Computed values

Zn3Sn5Ge2P6 [I-43m] by DFT-r2SCAN => unit cell volume 1540 Å³, number of atoms in the cell 64
ZnMg5O6 [No. 123] by PET-MAD-S 1.6 (machine-learned potential) => unit cell volume (Z = 1) 112.3 Å³
In2BiO2 [Fmmm] by SevenNet-0 (machine-learned potential) => unit cell volume (20 atoms) 384.1 Å³
PaPdCsSe3 [No. 11] by r²SCAN+rVV10 => unit cell volume 356.0 Å³, number of formula units Z 2
NaNO3 [R32] by PET-MAD-S 1.6 (machine-learned potential) => unit cell volume (hexagonal axes, 15 atoms) 188.0 Å³
NaLuSe2 [R-3m] by HSEsol => unit cell volume (hexagonal axes, Z = 3) 289.7 Å³
YNi2Si [Pnma] by DFT-r2SCAN => unit cell volume 240.5 Å³, number of atoms in the cell 16
NaGd2TaO6 [P21/c] by DFT-r2SCAN => unit cell volume 259.2 Å³, number of atoms in the cell 20
Hg2Pb6TeSSe6 [No. 107] by DFT-PBEsol => unit cell volume 873.9 Å³, number of formula units Z 2
Pd2YLa [No. 6] by PET-OMat-S (machine-learned potential) => unit cell volume (Z = 1) 96.70 Å³
ordered In0.8Al0.2As0.8Sb0.2 [No. 160] by DFT-r2SCAN => unit cell volume (hexagonal axes, 30 atoms) 858.0 Å³
CuAg3Br8 [No. 166] by N12 => unit cell volume (hexagonal axes) 908.4 Å³, number of formula units Z 3
PdNi2Pt3Ca3Ge6 [No. 22] by DFT-r2SCAN => unit cell volume (Z = 4) 1082 Å³, volume per atom 18.03 Å³
Nb2TiUO10 [No. 70] by DFT-r2SCAN => unit cell volume 1527 Å³, number of formula units Z 8, volume per atom 13.63 Å³
Ta3Nb3W2 [Pmmm] by DFT-r2SCAN => unit cell volume 138.9 Å³, number of formula units Z 1, volume per atom 17.36 Å³
Zn3W3O8 [P63mc] by DFT-r2SCAN => unit cell volume (Z = 4) 731.4 Å³
Sr4Sb3AsH4 [No. 8] by DFT-HSE06 => unit cell volume 610.1 Å³, number of atoms in the cell 24
CdI2 [No. 14] by r²SCAN+rVV10 => unit cell volume (Z = 4) 491.4 Å³
TiAl10Ba3O20 [No. 12] by DFT-r2SCAN => unit cell volume 842.5 Å³, number of atoms in the cell 68
HgCdZn2Se4 [No. 121] by DFT-HSE06 => unit cell volume 417.3 Å³, number of formula units Z 2
Cu6RhAl [No. 187] by DFT-PBE => unit cell volume (8 atoms) 100.8 Å³
rock-salt LaSe [No. 225] by MACE-MPA-0 (machine-learned potential) => unit cell volume (Z = 4) 227.1 Å³
Cd2Cs2F4BrCl [No. 107] by DFT-PBEsol => unit cell volume 506.8 Å³, number of formula units Z 2
V6Sn5O24 [No. 1] by DFT-r2SCAN => unit cell volume (35 atoms) 576.1 Å³, volume per atom 16.46 Å³